DFT results

We ran r2SCAN+U on MnInF4 (P-1, no. 2) and found that its shear modulus is 26.1 GPa, its Young modulus is 71.6 GPa, its Poisson ratio (ν) is 0.37, its crystallographic density Dx is 5.35 g/cm3, its incompressibility K is 88.5 GPa and its AU is 3.1.

We ran DFT (r2SCAN) on La2HgO4 (P-3m1, no. 164) and found that its shear modulus is 17 GPa and its Young modulus is 48 GPa.

When Zr2FeCo3 (P6_3/mmc, no. 194) is calculated with DFT (r2SCAN), the shear modulus is 56.6 GPa, the Young modulus is 151 GPa, the Poisson ratio (ν) is 0.33, the crystallographic density Dx is 8.08 g/cm3, the incompressibility K is 152 GPa and the AU is 0.27.

When Ag8OF6 (R-3, no. 148) is calculated with DFT (r2SCAN), the shear modulus is 5.7 GPa, the Young modulus is 16.7 GPa, the Poisson ratio (ν) is 0.46, the crystallographic density Dx is 7.36 g/cm3, the incompressibility K is 77.7 GPa and the AU is 2.3.

We ran DFT-PBEsol on Co3Rh5 (P6_3/mmc, no. 194) and found that its shear modulus is 132 GPa and its Young modulus is 338 GPa.

We ran DFT (r2SCAN) on Mg3BN3 (P6_3/mmc, no. 194) and found that its shear modulus is 42 GPa and its Young modulus is 110 GPa.

We ran r2SCAN+U on MgFeSnF6 (C2, no. 5) and found that its shear modulus is 21.8 GPa, its Young modulus is 58.5 GPa, its Poisson ratio (ν) is 0.34, its crystallographic density Dx is 4.08 g/cm3, its incompressibility K is 59.5 GPa and its AU is 1.0.

When KC6HO4Cl2·2H2O (P21/c) is calculated with r2SCAN+rVV10, the shear modulus is 11.4 GPa, the Young modulus is 29.4 GPa, the Poisson ratio (ν) is 0.29, the crystallographic density Dx is 2.06 g/cm3, the incompressibility K is 20.7 GPa and the AU is 1.5.

We ran DFT (r2SCAN) on Sr2Ag6In (Cmcm, no. 63) and found that its shear modulus is 19 GPa and its Young modulus is 51 GPa.

When Ba8GaN2 (C2/m, no. 12) is calculated with r2SCAN+rVV10, the shear modulus is 2.3 GPa, the Young modulus is 6.0 GPa, the Poisson ratio (ν) is 0.31, the crystallographic density Dx is 3.51 g/cm3, the incompressibility K is 4.5 GPa and the AU is 9.1.

We ran DFT (r2SCAN) on AuTa3O8 (P21/c) and found that its shear modulus is 51 GPa and its Young modulus is 130 GPa.

We ran r2SCAN+rVV10 on CuHg2CdGaTe5 (C222_1, no. 20) and found that its shear modulus is 17 GPa and its Young modulus is 46 GPa.

We ran DFT (r2SCAN) on ZrTiC (Pmmn, no. 59) and found that its shear modulus is 86.0 GPa, its Young modulus is 213 GPa, its Poisson ratio (ν) is 0.24, its crystallographic density Dx is 5.46 g/cm3, its incompressibility K is 129 GPa and its AU is 0.54.

We ran DFT (r2SCAN) on Ag7VF12 (R-3, no. 148) and found that its shear modulus is 4.1 GPa, its Young modulus is 11.9 GPa, its Poisson ratio (ν) is 0.45, its crystallographic density Dx is 5.71 g/cm3, its incompressibility K is 39.4 GPa and its AU is 9.0.

We ran DFT (r2SCAN) on CuInZrSe2S (Cmcm) and found that its shear modulus is 28.0 GPa, its Young modulus is 68.3 GPa, its Poisson ratio (ν) is 0.22, its crystallographic density Dx is 5.69 g/cm3, its incompressibility K is 38.7 GPa and its AU is 0.96.

When MgSc6S8 (Fm-3m, no. 225) is calculated with DFT (r2SCAN), the shear modulus is 63.1 GPa, the Young modulus is 155 GPa, the Poisson ratio (ν) is 0.22, the crystallographic density Dx is 3.26 g/cm3, the incompressibility K is 93.6 GPa and the AU is 0.50.

We ran DFT (r2SCAN) on SrCu4P3 (P4/mmm, no. 123) and found that its shear modulus is 55.4 GPa, its Young modulus is 141 GPa, its Poisson ratio (ν) is 0.27, its crystallographic density Dx is 5.88 g/cm3, its incompressibility K is 105 GPa and its AU is 0.20.

When RbNi4As3 (P4/mmm, no. 123) is calculated with DFT-PBEsol, the shear modulus is 27 GPa and the Young modulus is 71 GPa.

We ran DFT (r2SCAN) on FeCo5Ge3 (P63/mcm) and found that its shear modulus is 58 GPa and its Young modulus is 157 GPa.

We ran DFT (r2SCAN) on SrMgAl2Sn (Imm2, no. 44) and found that its shear modulus is 28.6 GPa, its Young modulus is 71.7 GPa, its Poisson ratio (ν) is 0.25, its crystallographic density Dx is 3.77 g/cm3, its incompressibility K is 48.5 GPa and its AU is 0.05.

When C23H30O9 (P1, no. 1) is calculated with r2SCAN+rVV10, the shear modulus is 4.6 GPa, the Young modulus is 12.0 GPa, the Poisson ratio (ν) is 0.31, the crystallographic density Dx is 1.37 g/cm3, the incompressibility K is 9.8 GPa and the AU is 1.5.

When Zn2TeSe (R3m, no. 160) is calculated with r2SCAN+rVV10, the shear modulus is 27 GPa and the Young modulus is 70 GPa.

We ran DFT (r2SCAN) on Sr2Pd4CuSn3 (P-4m2, no. 115) and found that its shear modulus is 15.8 GPa, its Young modulus is 44.7 GPa, its Poisson ratio (ν) is 0.41, its crystallographic density Dx is 7.63 g/cm3, its incompressibility K is 81.6 GPa and its AU is 0.82.

We ran DFT (r2SCAN) on Sc2BeB3 (P6/mmm, no. 191) and found that its shear modulus is 145 GPa and its Young modulus is 334 GPa.

When TlPt3O4 (Fm-3m, no. 225) is calculated with DFT (r2SCAN), the shear modulus is 47.7 GPa, the Young modulus is 131 GPa, the Poisson ratio (ν) is 0.38, the crystallographic density Dx is 12.5 g/cm3, the incompressibility K is 179 GPa and the AU is 0.21.

When NaLa(CO3)2 (Pmc2_1, no. 26) is calculated with DFT (r2SCAN), the shear modulus is 33.5 GPa, the Young modulus is 87.8 GPa, the Poisson ratio (ν) is 0.31, the crystallographic density Dx is 3.91 g/cm3, the incompressibility K is 75.8 GPa and the AU is 0.64.

We ran DFT (r2SCAN) on SrMnSi2 (Cmcm) and found that its shear modulus is 51 GPa and its Young modulus is 121 GPa.

When Ta2CrFe (P4/mmm, no. 123) is calculated with DFT (r2SCAN), the shear modulus is 94.0 GPa, the Young modulus is 248 GPa, the Poisson ratio (ν) is 0.32, the crystallographic density Dx is 13.6 g/cm3, the incompressibility K is 228 GPa and the AU is 0.53.

When gillespite-type CaCrSi4O10 is calculated with r2SCAN+U, the shear modulus is 37.8 GPa, the Young modulus is 102 GPa, the Poisson ratio (ν) is 0.34, the crystallographic density Dx is 2.93 g/cm3, the incompressibility K is 101 GPa and the AU is 2.2.

We ran DFT (r2SCAN) on LaBiO4 (C2/c, no. 15) and found that its shear modulus is 60 GPa and its Young modulus is 155 GPa.

When Ca4Mn2Al2O11 (Fmmm, no. 69) is calculated with r2SCAN+U, the shear modulus is 87.5 GPa, the Young modulus is 223 GPa, the Poisson ratio (ν) is 0.28, the crystallographic density Dx is 4.02 g/cm3, the incompressibility K is 165 GPa and the AU is 0.12.

When Ti5Ga3 (I4/mcm) is calculated with DFT (r2SCAN), the shear modulus is 62 GPa and the Young modulus is 159 GPa.